Computed values

* rhombohedral ScInS₂ (R3̄m, no. 166): HSE06 hybrid DFT calculated E_gap 0.83 eV
* monoclinic Ag₂Ga₂GeO₆ (C2/m, no. 12), at 9 GPa: PBEsol+D3(BJ) calculated E_gap 1.12 eV
* orthorhombic Ti₃CO₂ (Fddd, no. 70): HSE06 hybrid DFT calculated E_gap 0.00 eV
* 1T-ZrS₂: vdW-DF3-opt2 calculated E_gap 0.71 eV; vs lab value: band gap = 1.7 eV